Computed values

## CrSb2Ti5 (I4/mcm, tetragonal)
r²SCAN+SOC results
Cr orbital moment for magnetization along the c axis: -0.023 Bohr magnetons

## Ba2MgO6Rh (Fm-3m, cubic)
r²SCAN+SOC results
O orbital moment for magnetization along the c axis: 0.005 Bohr magnetons

## Co6FeZr2 (C2/m, monoclinic)
r²SCAN+SOC results
orbital moment μL of Fe for b-axis magnetisation: 0.051 Bohr magnetons

## La2MnSb4 (P-4m2)
r²SCAN+SOC results
orbital moment μL of La for spins parallel to the a axis: 0.000 Bohr magnetons

## CoLaMnP2 (I-4m2, tetragonal)
r²SCAN+SOC results
orbital moment μL of Co with magnetisation parallel to [1 −1 0]: 0.069 Bohr magnetons

## Heusler FeRu2Sn
r²SCAN+SOC results
orbital moment μL of Ru for spins parallel to the a axis: 0.008 Bohr magnetons
orbital moment μL of Fe for spins parallel to the a axis: 0.055 Bohr magnetons

## BiFeO6Sr2 (Fm-3m, cubic)
r²SCAN+SOC results
orbital moment μL of Fe for spins parallel to the a axis: 0.013 Bohr magnetons

## CoMg4Y (Pmma, orthorhombic)
r²SCAN+SOC results
orbital moment μL of Co for b-axis magnetisation: 0.065 Bohr magnetons
Y orbital moment for magnetization along the c axis: 0.000 Bohr magnetons
Co orbital moment for magnetization along the c axis: 0.077 Bohr magnetons